DFT results

Q: What does r2SCAN meta-GGA give for monoclinic Y$_{2}$Ni$_{2}$Ga$_{3}$ (C2/m, #12)?
A: The elastic constant C$_{46}$ is -12.1 GPa.

Task: estimate the r2SCAN+rVV10 result for Hg2OS (P1).
Answer: density 8.95 g/cm^3, decomposition energy ΔE$_{d}$ (compound minus competing phases) 14 meV atom⁻¹, cohesive energy of the solid 2.40 eV/atom and density of states at the Fermi energy 0.05 per eV per atom

Q: What does r2SCAN+U give for delafossite EuCuO$_{2}$?
A: The λ$_{dip}$ (reflectance) is 630 nm and the R$_{min}$ at the reflectivity dip is 9 %.

Q: What does r2SCAN+rVV10 give for La3Se2S (I4/mmm)?
A: The mean Bader atomic volume of lanthanum is 23.2 Å³, the mean Bader atomic volume of selenium is 32.0 Å³ and the mean Bader atomic volume of sulfur is 29.3 Å³.

Task: estimate the r2SCAN with HSE06 band edges result for a N substitutional on O (NO) in monoclinic NaZnPO$_{4}$ (P2$_{1}$/c, #14) (on the 4e position, fractional coordinates 0.31, 0.64, 0.09).
Answer: no. of unpaired e⁻ (charge +1) 2, no. of unpaired e⁻ (charge 0) 1 and no. of unpaired e⁻ (charge -1) 0.00

Q: What does r2SCAN meta-GGA give for tetragonal VPt$_{6}$Zn (P4/mmm, #123)?
A: The nearest-neighbour Pt–Pt distance is 2.73 angstrom, the first-neighbor distance r(V–Pt) is 2.73 angstrom and the first-neighbor distance r(Pt–Zn) is 2.75 angstrom.

Q: What does HSE06 hybrid DFT give for a neutral Ar interstitial (Ar$_{\mathrm{i}}$) in tetragonal Ba$_{2}$Sr$_{2}$Pd (P4/mmm, #123) (simulation box of 30 atoms)?
A: The density of states within about 0.4 eV of the Fermi energy is 0.701 states/eV per atom.

Task: estimate the Boltzmann equation in r2SCAN+rVV10 result for ZnCo2S3 (I-4m2) (temperature: 300).
Answer: mean ratio of phonon line width to phonon frequency at 300 K (DFT-BTE, r2SCAN) 1.00 % and proportion of κ$_{L}$ due to wave-like phonon tunnelling at 300 K (Boltzmann equation, r2SCAN) 0.43 %

Q: What does rVV10 give for monoclinic ZrSnPtSe$_{6}$ (Cm, #8)?
A: The frequency of the lowest Γ-point optical mode (negative values denote imaginary frequencies) is 49.81 1/cm.

Task: estimate the HSE06 hybrid DFT result for a vacancy–Si defect pair (VY–SiY) in bixbyite Y$_{2}$O$_{3}$.
Answer: association energy for Si$_{\mathrm{Y}}^{•}$ + V$_{\mathrm{Y}}$′′′ ⇌ (Si$_{\mathrm{Y}}$–V$_{\mathrm{Y}}$)′′ (positive if bound) 1.39 eV

Q: What does r2SCAN+rVV10 give for triclinic C$_{5}$H$_{5}$O$_{4}$Cl (P$\bar{1}$, #2)?
A: The energy above the convex hull is 188 meV atom⁻¹, the cohesive energy of the solid is 4.83 eV/atom and the density is 1.73 g/cm^3.

Q: What does r2SCAN meta-GGA give for tetragonal LaPt$_{2}$Zn$_{9}$ (I4$_{1}$/amd, #141)?
A: The enthalpy of formation is -0.5 eV/atom.